La2TcPt3Si4 (P-4m2) | r2SCAN meta-GGA | absorption cross section per particle volume (C_abs/V) for a small sphere immersed in water, 400 to 700 nm 16 μm²/μm³ | absorption cross section per particle volume (C_abs/V) for a small sphere immersed in water, 700 to 1350 nm 5.7 μm²/μm³